IrCo2Ni [Pmm2] | vdW-DF-C09 | unit-cell volume (Z = 1): 46.16 Å³ | volume per atom: 11.54 Å³